DFT results

When Hg1 Mg3 O4 (Pmn2₁) is calculated with DFT (r2SCAN), the shear modulus is 37.9 GPa, the Young modulus is 103 GPa, the Poisson's ratio is 0.35, the density ρ is 5.36 g/cm^3, the bulk modulus of elasticity is 117 GPa and the elastic anisotropy (universal index) is 0.04. We ran r2SCAN with spin–orbit coupling on mobile electrons in B1 Ca3 N3 (P4/mmm) (remark: The undoped crystal's own electrons and holes change the coefficient by 10 μV/K or more up to 10¹⁸ per cm³ at 900 K, and the second set's often at heavier doping and lower temperature too. Those values hang on the gap, and on giving electrons and holes the same relaxation time. r2SCAN usually makes a gap too narrow. HSE06 gives these bands a gap of 1.32 eV) and found that its Seebeck coefficient at 900 K and a carrier concentration of 1e+18 cm⁻³ is -427 μV K⁻¹, its Seebeck coefficient at 900 K and a carrier concentration of 1e+19 cm⁻³ is -356 μV K⁻¹, its Seebeck coefficient at 900 K and a carrier concentration of 1e+20 cm⁻³ is -190 μV K⁻¹ and its Seebeck coefficient at 900 K and a carrier concentration of 1e+21 cm⁻³ is -111 μV K⁻¹. We ran DFT (r2SCAN) on the (010) surface of Ag2 Cd1 S1 Se3 Si1 (Cm) (12.2 Å film) and found that its calculated minimum direct energy gap is 1.446 eV. When the (0001) surface of HfTi6S14 (R-3) is calculated with r2SCAN+rVV10, the VBM depth below vacuum is 6.19 eV. When C2 Li1 N4 Yb1 (Pbcn) is calculated with DFT (r2SCAN), the hole eff. mass (c direction) is 1.6 m_0, the b-axis hole effective mass is 1.9 m_0 and the effective hole mass parallel to a is 1.9 m_0. We ran DFT (r2SCAN) on D019 MoIr₃ and found that its density ρ is 19.43 g/cm^3, its energy above the lowest-energy combination of other phases is -68 meV/atom, its atomization energy per atom is 7.09 eV/atom and its electronic density of states at the Fermi level N(EF) is 0.53 per eV per atom. We ran DFT (r2SCAN) on C1 Ca1 N2 (P2₁/c) and found that its calcium electric field gradient (Vzz) is 2.28 ×10²¹ V/m², its ηQ(Ca) is 0.63, its absolute value of the nuclear quadrupole coupling constant of calcium is 2.25 MHz, its highest NQR transition frequency for Ca is 0.461 MHz, its carbon electric field gradient (Vzz) is -4.22 ×10²¹ V/m² and its ηQ(C) is 0.07. We ran r2SCAN+U on Gd2W2O7 (I41/a) and found that its shear modulus is 83.5 GPa, its Young modulus is 220 GPa, its Poisson's ratio is 0.32, its density ρ is 9.38 g/cm^3, its bulk modulus of elasticity is 199 GPa and its elastic anisotropy (universal index) is 0.02. We ran r2SCAN shifted to the HSE06 gap on K1 O8 P2 Te1 (P3̄) and found that its calculated E_onset − Eg is 1.82 eV, its direct absorption onset at α = 10 μm⁻¹ is 3.04 eV, its direct absorption coefficient at 589 nm is 0.00 per μm and its ideal solar conversion efficiency of a 0.5 micron thick PV cell without phonon-assisted absorption is 1.5 %. We ran hybrid DFT (HSE06) on F8 Na2 U1 (I4/mmm) and found that its calculated Eg is 4.67 eV. We ran r2SCAN+rVV10 on C₁₂H₁₈N₂Zn (P1̄) and found that its mean atomic volume is 8.7 Å³/atom. When Nb4 O9 Sr3 (C2/m) is calculated with DFT-PBEsol, the net magnetization is 0.00 Bohr magnetons per atom. When La5 Ni4 (C2/m) is calculated with DFT (r2SCAN), the mean atomic volume is 24.7 Å³/atom. We ran DFT (r2SCAN) on Mn3AlB4 (Pmmm) (remark: metallic, and in good metals electrons carry most of the heat) and found that its K/μ is 1.06, its longitudinal wave velocity is 7.91 km/s, its vt is 5.10 km/s, its mean sound speed is 5.60 km/s, its ΘD is 804 K and its theoretical minimum κL is 2.3 W/m·K. We ran DFT (r2SCAN) on Cu2 La2 O2 Se1 Te1 (P4mm) (remark: signs depend on the cell's orientation) and found that its electronic contribution to the Pockels coefficient r51 is -0.21 pm/V, its electronic contribution to the Pockels coefficient r33 is 0.29 pm/V and its electronic contribution to the Pockels coefficient r13 is -0.18 pm/V. We ran DFT (r2SCAN) on the (11-20) surface of Ba2La3Si7 (P-62m) (ending in Si over Si and 2 La and, on the other side, ending in La over 2 Si, 2 Si and Ba2Si) and found that its mean specific surface energy is 0.94 J/m2 and its average of the principal surface stresses (mean of both faces, tension positive) is 0.5 N/m. We ran HSE06 with spin–orbit coupling on Rb2LiAlBi2 (Ibam) and found that its intrinsic c-axis conductivity normalised by the relaxation time τ at 300 K is 3.4e-05 ×10¹⁸ per Ω m s, its intrinsic c-axis conductivity normalised by the relaxation time τ at 600 K is 0.018 ×10¹⁸ per Ω m s and its intrinsic c-axis conductivity normalised by the relaxation time τ at 900 K is 0.20 ×10¹⁸ per Ω m s. We ran hybrid DFT (HSE06) on Dy substituting for Sr in O1 Si1 Sr3 (Pnma) (site 4c at 0.01 0.25 0.06) (remark: 4f levels left out) and found that its (+1/0) defect level above the top of the valence band is 0.70 eV and its (+1/0) defect level below the bottom of the conduction band is 0.00 eV. When Hg3Sn2Se2Te3 (C2/m) is calculated with DFT (r2SCAN) (remark: doubtful: it includes the strain energy of another functional's geometry), the enthalpy of formation is -0.16 eV/atom. We ran r2SCAN+rVV10 on C₁₄H₁₃N₃O₂ (P1̄) and found that its number of electrons in occupied 2p states per C atom is 2.7, its VBM-referenced center of mass of the occupied C 2p partial DOS is -4.83 eV, its number of electrons in occupied 1s states per H atom is 0.7, its VBM-referenced center of mass of the occupied H 1s partial DOS is -5.35 eV, its number of electrons in occupied 2p states per O atom is 4.5 and its VBM-referenced center of mass of the occupied O 2p partial DOS is -3.59 eV. We ran DFT (r2SCAN) on F6 Li2 Rh1 (P4₂/mnm) and found that its n-type DOS effective mass is 7.3 m_0, its CB effective density of states at 300 K is 4.9e+20 cm^-3, its separation between the lowest conduction band and the next one of the same spin is 0.00 eV, its separation between Ec↑ and Ec↓ is 2.26 eV, its hole effective mass is 7.7 m_0 and its mdh* is 7.2 m_0. When Co substituting for Si in glassy SiO₂ (mean over sites, Fermi level at the valence band's top, against fcc Co and Si) is calculated with DFT (r2SCAN) (remark: the same calculation in HSE06 failed its lab check; a learned potential made the glass), the formation energy for q = +1 is 7.35 eV, the formation energy for q = 0 is 7.28 eV, the formation energy for q = -1 is 9.77 eV and the formation energy for q = -2 is 14.90 eV. When C₂H₉GeNO (Pnma) is calculated with r2SCAN+rVV10, the shear modulus is 4.8 GPa, the Young modulus is 12.2 GPa, the Poisson's ratio is 0.26, the density ρ is 1.73 g/cm^3, the bulk modulus of elasticity is 8.4 GPa and the elastic anisotropy (universal index) is 1.5. When 1T-TaSe2 (P-3m1) is calculated with RPA@r2SCAN, the enthalpy of formation is -0.87 eV/atom.